- cubic manganese iron sulfide Mn₃FeS₄ [P4̄3m, #215]: r²SCAN density 3.28 g/cm³